Computed values

DFT-r2SCAN predicts that Al2Ti5C2N (R-3m) has a volume of the conventional unit cell (hexagonal axes) of 385.8 Å³ and a number of formula units Z of 3.

DFT-PBEsol predicts that CoPt8Fe7 (Cmmm) has a unit cell volume (Z = 2) of 427.1 Å³.

DFT-r2SCAN predicts that SnLa2S4 (I-42d) has a volume of the conventional unit cell (Z = 4) of 674.8 Å³.

SevenNet-0 (machine-learned potential) gives Hg-1223 (Cu3Ca2Ba2HgO8) a conventional cell volume (16 atoms) of 245.6 Å³.

DFT-r2SCAN gives CaAlAs (Pnma) a conventional cell volume (Z = 4) of 284.6 Å³.

GFN1-xTB (tight binding) gives Sn2GeSi (R-3m) a unit cell volume (hexagonal axes) of 662.8 Å³ and a number of formula units Z of 6.

HISS gives NbIr (Pnma) a conventional cell volume (16 atoms) of 252.6 Å³.

MACE-MPA-0 (machine-learned potential) predicts that NiTiGe2 (Pmn21) has a volume of the conventional unit cell of 118.8 Å³ and a number of formula units Z of 2.

PBE0 gives YNiAl (P-62m) a cell volume of 162.9 Å³, a number of formula units Z of 3 and a volume per atom of 18.10 Å³.

GAM predicts that Li2TlPO4 (I-42m) has a unit-cell volume of 212.8 Å³ and a number of formula units Z of 2.

PBE+D3(BJ) gives InSbSeTe2 (R3m) a cell volume (hexagonal axes) of 435.6 Å³ and a number of formula units Z of 3.

DFT-HSE06 gives AlPd2LaMg (I-4m2) a unit-cell volume (Z = 2) of 206.6 Å³.